K1 Mn1 O2 (space group P2_1/m)
functional: r²SCAN+U
magnetic moment: 0.00 μB per atom

Cd1 F1 O2 Sb1 (space group Pnma)
functional: r2SCAN meta-GGA
magnetic moment: 0.00 μB per atom

Br6 Ca1 Pb1 Rb2 (space group P4/m)
functional: r²SCAN+rVV10
magnetic moment: 0.00 μB per atom

Ga2 In1 Lu1 O6 (space group P-1)
functional: r2SCAN meta-GGA
magnetic moment: 0.00 μB per atom

Cs1 O5 V2 (space group P4/nmm)
functional: r²SCAN+U
magnetic moment: 0.00 μB per atom

Cu7 S8 Sn2 (space group Pm)
functional: r2SCAN meta-GGA
magnetic moment: 0.00 μB per atom

NaAg2TaTe4 (space group P-42m)
functional: r2SCAN meta-GGA
magnetic moment: 0.00 μB per atom

O4 Tc1 Y2 (space group Cmce)
functional: r²SCAN+rVV10
magnetic moment: 0.00 μB per atom

Cs2Fe2O3F2 (space group R32)
functional: r2SCAN meta-GGA
magnetic moment: 0.00 μB per atom

Fe3 V1 Zr2 (space group P6_3/mmc)
functional: r2SCAN meta-GGA
magnetic moment: 0.63 μB per atom

Ba2 Lu1 O6 W1 (space group I4/mmm)
functional: r²SCAN+U
magnetic moment: 0.00 μB per atom

Cd2MnOsO6 (space group P21/m)
functional: r2SCAN meta-GGA
magnetic moment: 0.00 μB per atom

Mg1 P1 Rb1 (space group P4/nmm)
functional: DFT (PBE)
magnetic moment: 0.00 μB per atom

NaCa2Cu6Ge6 (space group I4/mmm)
functional: DFT (PBEsol)
magnetic moment: 0.00 μB per atom

Y2(SO4)3 (space group Pbcn)
functional: r2SCAN meta-GGA
magnetic moment: 0.00 μB per atom

RbSbSiS4 (space group P21)
functional: DFT (PBE)
magnetic moment: 0.00 μB per atom